| compound | theory | electron barrier [eV] | experiment |
|---|---|---|---|
| Bi(0001) on a litharge-type PbO(001) substrate | r2SCAN+rVV10 with HSE06 band edges | 1.11 | Bi on PbO: Schottky barrier for electrons = 0.94 eV (298 K, photoresponse) |